Simulation summary

Within r2SCAN meta-GGA, intermetallic FeCo4Al3 [P4/mmm, tetragonal] is found to have a shear modulus of 128 GPa and a modulus of elasticity in tension of 315 GPa. Within r2SCAN meta-GGA, intermetallic HfZr2Cu [P4/mmm, tetragonal] is found to have a shear modulus of 50.5 GPa, a modulus of elasticity in tension of 131 GPa, a ν of 0.30, a volumetric mass density of 8.82 g/cm³, a hydrostatic bulk modulus of 111 GPa and a universal anisotropy index A^U of 0.40. Ba5(BO3)3(CN) [C2221, orthorhombic] was studied in r2SCAN meta-GGA, where its shear modulus equals 22.4 GPa, its modulus of elasticity in tension equals 60.4 GPa, its ν equals 0.35, its volumetric mass density equals 4.77 g/cm³, its hydrostatic bulk modulus equals 65.9 GPa and its universal anisotropy index A^U equals 0.32. Within r²SCAN+rVV10, magnesium scandium indium telluride (MgSc6In7Te14) [R-3, rhombohedral] is found to have a shear modulus of 25 GPa and a modulus of elasticity in tension of 62 GPa. Within r2SCAN meta-GGA, intermetallic FeNi3 [Pmmn, orthorhombic] is found to have a shear modulus of 96.9 GPa, a modulus of elasticity in tension of 252 GPa, a ν of 0.30, a volumetric mass density of 8.89 g/cm³, a hydrostatic bulk modulus of 210 GPa and a universal anisotropy index A^U of 0.18. Within r²SCAN+rVV10, C15H12BrFN2O4 [P1, triclinic] is found to have a shear modulus of 5.7 GPa, a modulus of elasticity in tension of 14.9 GPa, a ν of 0.31, a volumetric mass density of 1.80 g/cm³, a hydrostatic bulk modulus of 12.7 GPa and a universal anisotropy index A^U of 1.7. Hf15Ti16MnAl16 [P-3m1] was studied in r2SCAN meta-GGA, where its shear modulus equals 76 GPa and its modulus of elasticity in tension equals 186 GPa. Within r2SCAN meta-GGA, LiNi2Al [Fm-3m] is found to have a shear modulus of 64 GPa and a modulus of elasticity in tension of 164 GPa. intermetallic Cr4Ni15Ga [I4/m, tetragonal] was studied in r2SCAN meta-GGA, where its shear modulus equals 101 GPa and its modulus of elasticity in tension equals 259 GPa. Within r2SCAN meta-GGA, chromium tungsten oxide (CrWO4) [Cmmm, orthorhombic] is found to have a shear modulus of 124 GPa and a modulus of elasticity in tension of 318 GPa. Within r2SCAN meta-GGA, intermetallic Nb2Pt9Ag [P4/mmm, tetragonal] is found to have a shear modulus of 91.1 GPa, a modulus of elasticity in tension of 243 GPa, a ν of 0.33, a volumetric mass density of 18.1 g/cm³, a hydrostatic bulk modulus of 245 GPa and a universal anisotropy index A^U of 0.39. Within r²SCAN+U, lithium manganese fluoride (Li2MnF5) [C2/c, monoclinic] is found to have a shear modulus of 27 GPa and a modulus of elasticity in tension of 71 GPa. Cu2HgSnTe4 [I-42m] was studied in r²SCAN+rVV10, where its shear modulus equals 20 GPa and its modulus of elasticity in tension equals 54 GPa. Within r2SCAN meta-GGA, Ca4SiP4 [P-43n, cubic] is found to have a shear modulus of 38.8 GPa, a modulus of elasticity in tension of 96.1 GPa, a ν of 0.24, a volumetric mass density of 2.49 g/cm³, a hydrostatic bulk modulus of 61.3 GPa and a universal anisotropy index A^U of 0.00. intermetallic Hf4RhAl [I422, tetragonal] was studied in r2SCAN meta-GGA, where its shear modulus equals 40.8 GPa, its modulus of elasticity in tension equals 111 GPa, its ν equals 0.36, its volumetric mass density equals 12 g/cm³, its hydrostatic bulk modulus equals 134 GPa and its universal anisotropy index A^U equals 0.23. Cs8MoAs14O4 [C2, monoclinic] was studied in r²SCAN+rVV10, where its shear modulus equals 4 GPa and its modulus of elasticity in tension equals 10 GPa. Within r2SCAN meta-GGA, Rh3IrGa4 [P4/mmm] is found to have a shear modulus of 66.2 GPa, a modulus of elasticity in tension of 180 GPa, a ν of 0.36, a volumetric mass density of 11.9 g/cm³, a hydrostatic bulk modulus of 219 GPa and a universal anisotropy index A^U of 0.31. Within r2SCAN meta-GGA, zinc beryllium selenide (Zn3BeSe4) [P-43m, cubic] is found to have a shear modulus of 34.8 GPa, a modulus of elasticity in tension of 89.2 GPa, a ν of 0.28, a volumetric mass density of 5.09 g/cm³, a hydrostatic bulk modulus of 68.4 GPa and a universal anisotropy index A^U of 0.63. Within r²SCAN+rVV10, C12H16NiO2S8 [P-1, triclinic] is found to have a shear modulus of 6.5 GPa, a modulus of elasticity in tension of 16.5 GPa, a ν of 0.28, a volumetric mass density of 1.81 g/cm³, a hydrostatic bulk modulus of 11.5 GPa and a universal anisotropy index A^U of 2.8. Within r2SCAN meta-GGA, LuCuAs2 [P4/nmm] is found to have a shear modulus of 48.5 GPa, a modulus of elasticity in tension of 125 GPa, a ν of 0.29, a volumetric mass density of 9.01 g/cm³, a hydrostatic bulk modulus of 98.4 GPa and a universal anisotropy index A^U of 0.10. Within r2SCAN meta-GGA, ScMg2Ni [Pmmm] is found to have a shear modulus of 30 GPa and a modulus of elasticity in tension of 76 GPa. intermetallic CaY4Rh5 [P4/mmm, tetragonal] was studied in r2SCAN meta-GGA, where its shear modulus equals 37.7 GPa, its modulus of elasticity in tension equals 101 GPa, its ν equals 0.34, its volumetric mass density equals 7.59 g/cm³, its hydrostatic bulk modulus equals 103 GPa and its universal anisotropy index A^U equals 0.02. yttrium scandium gold germanide (YScAu2Ge2) [P3m1, trigonal] was studied in r2SCAN meta-GGA, where its shear modulus equals 50.8 GPa, its modulus of elasticity in tension equals 132 GPa, its ν equals 0.29, its volumetric mass density equals 9.42 g/cm³, its hydrostatic bulk modulus equals 104 GPa and its universal anisotropy index A^U equals 0.22. BaAg2F4 [I41/a] was studied in r2SCAN meta-GGA, where its shear modulus equals 9.4 GPa, its modulus of elasticity in tension equals 26.1 GPa, its ν equals 0.39, its volumetric mass density equals 5.79 g/cm³, its hydrostatic bulk modulus equals 39.9 GPa and its universal anisotropy index A^U equals 0.91. intermetallic LaZrZn4 [P6/mmm, hexagonal] was studied in r2SCAN meta-GGA, where its shear modulus equals 49.7 GPa, its modulus of elasticity in tension equals 124 GPa, its ν equals 0.25, its volumetric mass density equals 6.75 g/cm³, its hydrostatic bulk modulus equals 80.7 GPa and its universal anisotropy index A^U equals 0.22. Within r2SCAN meta-GGA, silver magnesium tin sulfide (Ag2MgSnS4) [P-42m, tetragonal] is found to have a shear modulus of 15 GPa and a modulus of elasticity in tension of 42 GPa. Within r2SCAN meta-GGA, intermetallic TaNi4Al3 [R-3m, rhombohedral] is found to have a shear modulus of 69.4 GPa, a modulus of elasticity in tension of 185 GPa, a ν of 0.34, a volumetric mass density of 8.25 g/cm³, a hydrostatic bulk modulus of 187 GPa and a universal anisotropy index A^U of 1.5. In the lab, Ag3CuS2 (jalpaite, I41/amd) shows a density of 6.827 g/cm³ (calculated from X-ray cell). Within r2SCAN meta-GGA, silver copper sulfide (Ag3CuS2) [I41/a, tetragonal] is found to have a shear modulus of 10.1 GPa, a modulus of elasticity in tension of 28.1 GPa, a ν of 0.39, a volumetric mass density of 6.50 g/cm³, a hydrostatic bulk modulus of 37.1 GPa and a universal anisotropy index A^U of 0.78. magnesium cobalt oxide (Mg2CoO4) [Cmmm, orthorhombic] was studied in r²SCAN+U, where its shear modulus equals 95 GPa and its modulus of elasticity in tension equals 231 GPa. Within r2SCAN meta-GGA, Ti2Al3 [P4/m] is found to have a shear modulus of 86.8 GPa, a modulus of elasticity in tension of 209 GPa, a ν of 0.21, a volumetric mass density of 3.69 g/cm³, a hydrostatic bulk modulus of 118 GPa and a universal anisotropy index A^U of 0.43. thallium silver telluride (TlAgTe2) [P4/nmm, tetragonal] was studied in r2SCAN meta-GGA, where its shear modulus equals 10 GPa and its modulus of elasticity in tension equals 28 GPa. KGeNbO5 [P-1] was studied in r²SCAN+rVV10, where its shear modulus equals 53 GPa and its modulus of elasticity in tension equals 127 GPa.